Cu3InGa2Te6 (copper indium gallium telluride) (space group Cm, no. 8) was studied in DFT-PBEsol, where its average distance from Ga to its 4 nearest neighbors equals 2.676 angstrom and its average distance from In to its 4 nearest neighbors equals 2.834 angstrom.